Computed values

GaCdON in #29 (at 300 K) was studied in r²SCAN, where its cubic-to-harmonic force ratio in percent at classical thermal displacements equals 18, its percentage contribution of four-phonon processes to the scattering of heat-carrying phonons equals 8 and its Wigner coherence term as a percentage of total κL equals 1.
Within r²SCAN, scheelite-type VDyO4 (at 300 K) is found to have a cubic-to-harmonic force ratio in percent at classical thermal displacements of 14, a percentage contribution of four-phonon processes to the scattering of heat-carrying phonons of 3 and a Wigner coherence term as a percentage of total κL of 5.
Within r²SCAN, InZnF6 in #148 (at 300 K) is found to have a cubic-to-harmonic force ratio in percent at classical thermal displacements of 25, a percentage contribution of four-phonon processes to the scattering of heat-carrying phonons of 9 and a Wigner coherence term as a percentage of total κL of 10.
CrCoLa2O6 in #14 (at 600 K) was studied in r²SCAN+U, where its cubic-to-harmonic force ratio in percent at classical thermal displacements equals 21, its percentage contribution of four-phonon processes to the scattering of heat-carrying phonons equals 14 and its Wigner coherence term as a percentage of total κL equals 23.
ZrOTe in #129 (at 600 K) was studied in r²SCAN+rVV10, where its cubic-to-harmonic force ratio in percent at classical thermal displacements equals 21, its percentage contribution of four-phonon processes to the scattering of heat-carrying phonons equals 8 and its Wigner coherence term as a percentage of total κL equals 3.
PtRb2Se2 in #71 (at 300 K) was studied in r²SCAN+rVV10, where its cubic-to-harmonic force ratio in percent at classical thermal displacements equals 21, its percentage contribution of four-phonon processes to the scattering of heat-carrying phonons equals 12 and its Wigner coherence term as a percentage of total κL equals 3.
Within r²SCAN+rVV10, Ga2BaSiSe6 in #1 (at 600 K) is found to have a cubic-to-harmonic force ratio in percent at classical thermal displacements of 24, a percentage contribution of four-phonon processes to the scattering of heat-carrying phonons of 20 and a Wigner coherence term as a percentage of total κL of 29.
Within r²SCAN+U, V3SrO7 in #62 (at 300 K) is found to have a cubic-to-harmonic force ratio in percent at classical thermal displacements of 16, a percentage contribution of four-phonon processes to the scattering of heat-carrying phonons of 10 and a Wigner coherence term as a percentage of total κL of 13.
InIrZrMg in #216 (at 300 K) was studied in r²SCAN, where its cubic-to-harmonic force ratio in percent at classical thermal displacements equals 13, its percentage contribution of four-phonon processes to the scattering of heat-carrying phonons equals 5 and its Wigner coherence term as a percentage of total κL equals 4.
Within r²SCAN, NaCl-type GaTe (at 300 K) is found to have a cubic-to-harmonic force ratio in percent at classical thermal displacements of 29, a percentage contribution of four-phonon processes to the scattering of heat-carrying phonons of 31 and a Wigner coherence term as a percentage of total κL of 5.